| Formula | Symmetry | Functional | Result |
|---|---|---|---|
| WSSe | P-6m2 | PBE+D3(BJ) | unit-cell volume (6 atoms) 111.5 Å³ |
| Mo8Nb3Ta | Immm | r2SCAN | unit-cell volume 392.4 Å³; number of atoms in the cell 24; volume per atom 16.35 Å³ |
| Fe3Ta2Zr | P4/mmm | EAM (force field) | unit-cell volume (6 atoms) 86.60 Å³ |
| ScInGaAl | Pmmm | PET-MAD-S 1.6 (machine-learned potential) | unit-cell volume (Z = 1) 75.22 Å³; volume per atom 18.81 Å³ |
| defect chalcopyrite HgIn2Te4 | I-4 | r²SCAN+rVV10 | unit-cell volume 492.1 Å³; number of formula units Z 2 |
| half-Heusler PtYSb | - | HSE06 | unit-cell volume 282.7 Å³; number of atoms in the cell 12 |
| rutile-type ZrO2 | P42/mnm | PBE | unit-cell volume 78.42 Å³; number of atoms in the cell 6 |
| Pt6NbTi | P4/mmm | OFR2 | unit-cell volume (Z = 1) 121.7 Å³ |
| La3YO6 | R-3 | r2SCAN | unit-cell volume (hexagonal axes) 1051 Å³; number of formula units Z 6 |
| AgLiB2Te4 | I-4 | r2SCAN | unit-cell volume 381.9 Å³; number of formula units Z 2 |
| NbO | Pm-3m | LDA | unit-cell volume (Z = 3) 72.39 Å³ |
| SnMg4Se5 | Immm | optB88-vdW | unit-cell volume 458.9 Å³; number of formula units Z 2 |
| Sc5Ge2Bi2 | Cmce | r2SCAN | unit-cell volume (36 atoms) 820.8 Å³ |
| Co4AgNb | F-43m | MACE-MPA-0 (machine-learned potential) | unit-cell volume (24 atoms) 307.6 Å³ |
| W3Hf2CN4 | P3m1 | PET-OMat-S (machine-learned potential) | unit-cell volume 109.7 Å³; number of atoms in the cell 10; volume per atom 10.97 Å³ |
| Sn8S3SeTe4 | R-3m | r2SCAN | unit-cell volume (hexagonal axes) 1368 Å³; number of formula units Z 3; volume per atom 28.51 Å³ |
| Bi4PbAlSr2 | Pmma | PBEsol | unit-cell volume 472.6 Å³; number of formula units Z 2; volume per atom 29.54 Å³ |
| VRbF5 | Pmc21 | PBE+U | unit-cell volume (28 atoms) 478.5 Å³ |
| BeHgZnS3 | Imm2 | PBEsol | unit-cell volume (12 atoms) 229.8 Å³ |
| Al2Cu2NiRhNb2 | P-4m2 | SG4 | unit-cell volume (8 atoms) 110.8 Å³ |
| CdTi | P4/nmm | r2SCAN | unit-cell volume (Z = 2) 75.24 Å³ |
| MoSi2-type PdTi2 | - | optB86b-vdW | unit-cell volume (6 atoms) 94.65 Å³; volume per atom 15.78 Å³ |
| Sc2SbAs | P4/mmm | PET-OMAD-S (machine-learned potential) | unit-cell volume (4 atoms) 88.84 Å³ |
| NbVO4 | I41md | r2SCAN | unit-cell volume 264.2 Å³; number of formula units Z 4 |
| Sn4GeTe5 | I4 | LDA | unit-cell volume (20 atoms) 591.3 Å³ |
| Ni6Pt2Fe2CuMn | I4mm | r2SCAN | unit-cell volume 288.9 Å³; number of atoms in the cell 24 |
| La2GaTe | R-3m | PET-MAD-S 1.6 (machine-learned potential) | unit-cell volume (hexagonal axes, 12 atoms) 395.9 Å³ |
| Y2SeH4 | R-3m | HSEsol | unit-cell volume (hexagonal axes) 254.9 Å³; number of atoms in the cell 21; volume per atom 12.14 Å³ |
| SrAl2ZrO6 | Imm2 | rigid-ion Morse (force field) | unit-cell volume 210.3 Å³; number of formula units Z 2 |
| Hf2GaAl3 | R-3m | PET-MAD-S 1.6 (machine-learned potential) | unit-cell volume (hexagonal axes) 301.8 Å³; number of formula units Z 3 |
| SnCuY | P63mc | HSE06 | unit-cell volume (6 atoms) 129.9 Å³; volume per atom 21.64 Å³ |
| B2NP | P-6m2 | rVV10 | unit-cell volume 51.23 Å³; number of atoms in the cell 4 |